| crystal | space group | functional | remark | result |
|---|---|---|---|---|
| Sn3GeS2Se6 | Pm | rev-vdW-DF2 | - | volume of the conventional unit cell 301.4 Å³; number of formula units Z 1; volume per atom 25.12 Å³ |
| AcNbO3 | Imma | DFT-PBEsol | - | volume of the conventional unit cell 269.6 Å³; number of formula units Z 4 |
| GaSiO3 | P21 | r²SCAN+rVV10 | - | volume of the conventional unit cell (Z = 8) 573.6 Å³ |
| RuIrO3 | P2/m | DFT (r2SCAN) | - | volume of the conventional unit cell 876.0 Å³; number of formula units Z 16 |
| ZnZr3O | Pm-3m | PBEsol+U | - | volume of the conventional unit cell 84.11 Å³; number of formula units Z 1; volume per atom 16.82 Å³ |
| In2GaNAs2 | Imm2 | PET-OMat-S (machine-learned potential) | - | volume of the conventional unit cell 268.5 Å³; number of formula units Z 2 |
| ordered Si0.5Ge0.5 | Fmmm | DFT (r2SCAN) | - | volume of the conventional unit cell (16 atoms) 361.0 Å³ |
| Pt4Si | P4/nmm | SevenNet-0 (machine-learned potential) | - | volume of the conventional unit cell 157.4 Å³; number of atoms in the cell 10; volume per atom 15.74 Å³ |
| V2PtPdGa2 | P-6m2 | OFR2 | not the ground state; doubtful | volume of the conventional unit cell 84.45 Å³; number of atoms in the cell 6; volume per atom 14.07 Å³ |
| Co9Pd5 | P3m1 | EAM (force field) | - | volume of the conventional unit cell 176.9 Å³; number of atoms in the cell 14 |
| PdPt5 | C2/m | DFT (r2SCAN) | - | volume of the conventional unit cell (12 atoms) 183.0 Å³ |
| CsAgThS3 | Cmcm | r²SCAN+rVV10 | - | volume of the conventional unit cell 680.4 Å³; number of atoms in the cell 24 |